We ran PBEsol on ordered BiPTe0.75S0.25 (space group No. 6) and found that its density of states N(E) averaged over approximately EF ± 0.4 eV is 0.207 states/eV per atom and its ΔH_mix relative to BiPTe (Pnma) and BiPS (Pnma) is 10.81 meV/atom.
We ran r2SCAN on EuGaSn (space group No. 194) and found that its intraband plasma frequency is 1.31 eV, its rms Fermi velocity ⟨v_F²⟩^(1/2) is 2.85 ×10⁵ m/s, its product of resistivity and mean free path is 86.8 ×10⁻¹⁶ Ω m², its min. plasma freq. is 1.24 eV, its largest principal plasma frequency is 1.35 eV and its ρ0λ along the best axis is 82.7 ×10⁻¹⁶ Ω m².
We ran r2SCAN on FeIrNiW (space group No. 119) and found that its interband ε2 at 0.5 eV is 22, its interband ε2 at 0.75 eV is 49, its interband ε2 at 1 eV is 44, its interband ε2 at 1.25 eV is 36, its interband ε2 at 1.5 eV is 36 and its interband ε2 at 2 eV is 35.
We ran r2SCAN on Ti2In5 (space group P4/mbm) and found that its G is 50 GPa and its Young modulus is 125 GPa.
When C4H12F4O2Se2Sn2 (space group P-1) (at 8 GPa) is calculated with HSE06+BSE, the n_BSE(589 nm) is 2.185.
When NaAg2AsO4 (space group I-42m) is calculated with r2SCAN, the distance to the convex hull is 32 meV/atom, the atomisation energy per atom is 3.73 eV atom⁻¹ and the density is 5.21 g cm⁻³.
We ran Stillinger-Weber (force field) on Cd3ZnSe3Te (space group Pm) and found that its frequency of the lowest Γ-point optical mode (negative values denote imaginary frequencies) is 70.01 1/cm.
When Ba4O10Sn3 (space group No. 139) is calculated with HSE06, the cell volume per atom is 15 Å³/atom.